Computed values

Task: estimate the DFT-r2SCAN result for Sr$_4$In$_5$Ge$_2$ (#10).
Answer: density of states at the Fermi level 0.45 per eV per atom

Q: What does DFT-r2SCAN give for Mg6Au5Zn (Immm)?
A: The density of states at the Fermi level is 0.27 per eV per atom.

Task: estimate the DFT-r2SCAN result for NiCr$_2$Te$_4$ (#227).
Answer: density of states at the Fermi level 0.60 per eV per atom

Q: What does DFT-r2SCAN give for Mg$_6$Pt$_5$Au (#65)?
A: The density of states at the Fermi level is 0.22 per eV per atom.

Q: What does DFT-r2SCAN give for Sr$_4$PtCu$_3$ (#25)?
A: The density of states at the Fermi level is 0.44 per eV per atom.

Q: What does DFT-r2SCAN give for Co$_3$Sn$_4$ (#12)?
A: The density of states at the Fermi level is 0.49 per eV per atom.

Task: estimate the r²SCAN+rVV10 result for TaNb$_2$Te$_2$Se$_4$ (#156).
Answer: density of states at the Fermi level 0.43 per eV per atom

Task: estimate the DFT-r2SCAN result for ScCo$_6$Ge$_4$Si$_2$ (#191).
Answer: density of states at the Fermi level 0.36 per eV per atom

Q: What does DFT-r2SCAN give for Pt$_2$RhGa (#123)?
A: The density of states at the Fermi level is 0.66 per eV per atom.

Q: What does DFT-r2SCAN give for ZrTiCu4 (P4/mmm)?
A: The density of states at the Fermi level is 0.37 per eV per atom.

Q: What does DFT-r2SCAN give for LaNiSn3 (Pmn21)?
A: The density of states at the Fermi level is 0.29 per eV per atom.

Q: What does DFT-r2SCAN give for Ag$_6$ReF$_{12}$ (#148)?
A: The density of states at the Fermi level is 0.39 per eV per atom.

Task: estimate the DFT-r2SCAN result for SrLa$_2$YFe (#123).
Answer: density of states at the Fermi level 0.75 per eV per atom

Task: estimate the DFT-r2SCAN result for Ba$_3$Pt$_2$ (#164).
Answer: density of states at the Fermi level 0.60 per eV per atom

Q: What does DFT-r2SCAN give for ZrPt2 (I4/mmm)?
A: The density of states at the Fermi level is 0.50 per eV per atom.

Task: estimate the DFT-r2SCAN result for Ca$_2$Ni$_3$RhP$_4$ (#115).
Answer: density of states at the Fermi level 0.56 per eV per atom

Q: What does r²SCAN+rVV10 give for Fr2Cl13 (P-1)?
A: The density of states at the Fermi level is 0.079 per eV per atom.

Q: What does DFT-r2SCAN give for MgAg$_6$Al$_2$ (#136)?
A: The density of states at the Fermi level is 0.25 per eV per atom.

Task: estimate the DFT-r2SCAN result for Hf2Ir2Au (P4/mbm).
Answer: density of states at the Fermi level 0.52 per eV per atom

Q: What does DFT-r2SCAN give for VMo$_4$ (#12)?
A: The density of states at the Fermi level is 0.50 per eV per atom.

Task: estimate the DFT-r2SCAN result for Pd$_5$Pt$_6$Zn (#71).
Answer: density of states at the Fermi level 1.47 per eV per atom

Task: estimate the DFT-r2SCAN result for Ca$_2$YSnN (#123).
Answer: density of states at the Fermi level 0.033 per eV per atom

Task: estimate the DFT-r2SCAN result for Pd2Au6Ga (P-1).
Answer: density of states at the Fermi level 0.34 per eV per atom

Task: estimate the DFT-r2SCAN result for SrMg$_2$ (#227).
Answer: density of states at the Fermi level 0.79 per eV per atom

Q: What does DFT-r2SCAN give for Ba$_2$ZnGe$_2$ (#12)?
A: The density of states at the Fermi level is 0.43 per eV per atom.

Q: What does r²SCAN+rVV10 give for Th$_4$GeAsSe$_2$ (#10)?
A: The density of states at the Fermi level is 0.62 per eV per atom.

Task: estimate the DFT-r2SCAN result for PtAu$_3$Zn$_8$ (#69).
Answer: density of states at the Fermi level 0.32 per eV per atom

Q: What does DFT-r2SCAN give for Y$_6$AlSe$_3$S$_2$ (#12)?
A: The density of states at the Fermi level is 0.40 per eV per atom.

Task: estimate the r²SCAN+rVV10 result for TaTe2 (Fmm2).
Answer: density of states at the Fermi level 0.12 per eV per atom

Q: What does DFT-r2SCAN give for Mg$_6$RhCu$_5$ (#65)?
A: The density of states at the Fermi level is 0.34 per eV per atom.

Q: What does DFT-r2SCAN give for TmRuSi (#62)?
A: The density of states at the Fermi level is 0.72 per eV per atom.

Task: estimate the DFT-r2SCAN result for NbNiRu (#38).
Answer: density of states at the Fermi level 0.60 per eV per atom